Simulation summary

We ran PBEsol on rhombohedral BiSb3 [R-3m] and found that its cell volume V (hexagonal axes) is 753.0 Å³, its number of formula units Z is 6 and its volume per atom is 31.38 Å³.

We ran LDA on orthorhombic CsCuCdS2 [Cmme] and found that its cell volume V is 484.1 Å³ and its number of formula units Z is 4.

We ran SevenNet-l3i5 (machine-learned potential) on orthorhombic KBiSn2O6 [Amm2] and found that its cell volume V (Z = 2) is 282.8 Å³.

When NaAlS2 [I4/mcm] is calculated with r²SCAN, the cell volume V (16 atoms) is 319.5 Å³.

When tetragonal SrCu2SiS4 [I-42m] is calculated with r²SCAN, the cell volume V (Z = 2) is 315.8 Å³.

When ZnNiGeO4 [P4122] is calculated with r2SCAN+U, the cell volume V (28 atoms) is 285.9 Å³.

When tetragonal Zr2NbIn [P4/mmm] is calculated with r²SCAN, the cell volume V (4 atoms) is 85.32 Å³.

When trigonal Mg2NF [P-3m1] is calculated with r²SCAN, the cell volume V (Z = 2) is 96.00 Å³.